When C₈H₅N₅ in P1̄, No. 2 is calculated with r2SCAN+rVV10, the me* is 6.40 m_e.
When C₁₉H₁₅BBrNO₂ in P1̄, No. 2 is calculated with r2SCAN+rVV10, the me* is 7.00 m_e.
When C16H18ClNO2 in P21 is calculated with r2SCAN+rVV10, the me* is 5.30 m_e.
We ran DFT-r2SCAN on CsScS2 in R-3m and found that its me* is 0.54 m_e.
We ran r2SCAN+rVV10 on ordered Mg₀.₅Hg₀.₅Te in C2/c, No. 15 and found that its me* is 0.45 m_e.
When C9H13NOS2 in P21/m is calculated with r2SCAN+rVV10, the me* is 10.00 m_e.
When Ag₃TaSSe₃ in R3m, No. 160 is calculated with rev-vdW-DF2, the me* is 0.41 m_e.
When Mg2CdC3N6 in C2/m is calculated with mBJ, the me* is 1.11 m_e.
When Li₂FeP₂O₇ in P2₁, No. 4 is calculated with r2SCAN+U, the me* is 39.00 m_e.
We ran DFT-r2SCAN on YAgO₂ in Pnma, No. 62 and found that its me* is 0.91 m_e.
We ran DFT-PBEsol on CsGeBiCl₆ in P312, No. 149 and found that its me* is 0.80 m_e.
When CH₈GaN in C2/c, No. 15 is calculated with r2SCAN+rVV10, the me* is 0.95 m_e.